{"compound": "Cu₃S₈Ta₂Tl₃", "space_group": "C2", "system": "Tl_{Cu}, site 4c at 0.13 0.25 0.68", "method": "r2SCAN+rVV10 with HSE06 band edges", "remark": "further charges may be stable", "trap level Et − Ev (2+/0) [eV]": 0.36, "trap depth Ec − Et (2+/0) [eV]": 2.26}
{"compound": "chromium diselenide (CrSe₂)", "space_group": "C2/m", "method": "r2SCAN", "bulk modulus B0 [GPa]": 25}
{"compound": "Zn4P6N12Se", "space_group": "I-43m", "system": "holes", "method": "HSE06 + spin-orbit coupling", "300 K Seebeck coefficient when doped to 1e+18 carriers per cubic centimeter [uV/K]": 783, "300 K Seebeck coefficient when doped to 1e+19 carriers per cubic centimeter [uV/K]": 584, "300 K Seebeck coefficient when doped to 1e+20 carriers per cubic centimeter [uV/K]": 387, "300 K Seebeck coefficient when doped to 1e+21 carriers per cubic centimeter [uV/K]": 194}
{"compound": "Zr3P", "space_group": "Pnma", "system": "(010) surface", "method": "PBEsol", "surface energy σ [J/m²]": 2.00}
{"compound": "SmBi3", "space_group": "Pm-3m", "system": "(111) surface", "method": "r2SCAN+rVV10", "work function Φ [eV]": 4.15}
{"compound": "Ba3Sr4O7", "space_group": "Immm", "method": "r2SCAN", "bulk modulus B0 [GPa]": 82}
{"compound": "CuInZr", "space_group": "Cmcm", "method": "r2SCAN", "absolute value of the nuclear quadrupole coupling constant of copper [MHz]": 3.31, "position of the highest-frequency peak in the copper NQR spectrum [MHz]": 1.81, "principal component of the electric field gradient at the indium site [×10²¹ V/m²]": -9.64, "In quadrupolar asymmetry parameter ηQ": 0.50, "absolute value of the nuclear quadrupole coupling constant of indium [MHz]": 180, "position of the highest-frequency peak in the indium NQR spectrum [MHz]": 29.4}
{"compound": "ordered In₀.₅Al₀.₅Te", "space_group": "I4/mcm", "method": "r2SCAN+rVV10", "ΔHf [eV/atom]": -0.45}